Calculated properties

r2SCAN+U gives the (010) face of monoclinic NiAu2F8 (nickel gold fluoride) (space group P21/c, No. 14) (outermost layer F, subsurface AuF2 (out of AuF3), F (out of AuF3) and Ni, from the bulk band edges) a valence band maximum below the vacuum level of 9.27 eV.
r2SCAN+U predicts that CoGa(BO3)2 (space group R-3) (remark: without LO-TO splitting) has a top zone-centre optical mode of 1272 cm^-1.
HSE06+SOC gives electrons in MgHfPt2Sb2 (space group I-42d) a peak thermoelectric power factor per relaxation time at 300 K of 1.5 ×10¹⁰ W/(m K² s), a peak thermoelectric power factor per relaxation time at 600 K of 7.4 ×10¹⁰ W/(m K² s) and a peak thermoelectric power factor per relaxation time at 900 K of 19 ×10¹⁰ W/(m K² s).
r2SCAN gives monoclinic Nd2O4 (space group C2/m, No. 12) (600 K) a median free path ℓ of the phonons that carry heat of 17 nm, a median phonon group velocity (heat-carrying modes) of 2.8 km/s and a median lifetime of heat-carrying phonons of 5.4 ps.
r2SCAN gives trigonal LuCa2Se2S (space group P-3m1, No. 164) a lowest plasma energy ħω_p over all polarisations of 1.93 eV, an intermediate principal plasma energy normalized to the largest of 1, a solar absorptance of a flat surface of 58 %, a daylight transmittance at a film thickness of 10 nm of 94 %, a −Re(ε)/Im(ε) at a wavelength of 633 nm of 0.00 and an optical reflectance for 633 nm light of 4 %.
r2SCAN gives tetragonal Fe-In compound FeIn5 (space group I4/mcm, No. 140) an E_form of 0.09 eV/atom.
r2SCAN+rVV10 predicts that monoclinic Sr3OSe2 (space group C2/c, No. 15) has an EFG V_zz (O) of -0.90 ×10²¹ V/m², a quadrupole asymmetry parameter for oxygen of 0.57, a magnitude of the O quadrupole coupling constant of 0.560 MHz and a frequency of the uppermost O NQR line of 0.159 MHz.
a dielectric-dependent hybrid+SOC predicts that β-Al1.5In0.25Ga0.25O3/β-Al0.5In0.25Ga1.25O3 on β-Al0.5In0.25Ga1.25O3(010) (remark: this method failed a lab check: barrier for holes) has a VBO (β-Al1.5In0.25Ga0.25O3 relative to β-Al0.5In0.25Ga1.25O3) of -0.269 eV.